First-principles data

orthorhombic Co1 La1 O3 (Pnma), (121) surface plane, terminated by 4 O, with O beneath; r2SCAN meta-GGA; tensile surface stress averaged over directions 1.0 N/m
orthorhombic Cu2 Ge1 S2 Te1 (Imm2), (010) surface plane, Cu-terminated, with S beneath; r2SCAN meta-GGA; tensile surface stress averaged over directions -1.0 N/m
monoclinic Bi2 Cu3 O8 (P2_1/c), (100) surface plane, O-terminated, with O and Bi beneath; r2SCAN meta-GGA; tensile surface stress averaged over directions 0.3 N/m
monoclinic Al13 Os4 (C2/m), (001) surface plane, terminated by half a layer of Al, with Al and Al beneath; r2SCAN meta-GGA; tensile surface stress averaged over directions 1.6 N/m
HfPtAl (P-62m), (10-10) surface, ending in Hf over Pt; r2SCAN meta-GGA; tensile surface stress averaged over directions 1.5 N/m
BaMoO3(SeO3) (P21/c), (010) surface, ending in half a plane of O over O, Mo, half a plane of O and Se; r2SCAN meta-GGA; tensile surface stress averaged over directions 0.2 N/m
CoN (F-43m), (110) surface, ending in CoN over CoN; r2SCAN meta-GGA; tensile surface stress averaged over directions 1.4 N/m
orthorhombic Pb3 Sn1 Te4 (Pmn2_1), (010) surface plane, Te-terminated, with Sn beneath; r2SCAN+rVV10; tensile surface stress averaged over directions 0.1 N/m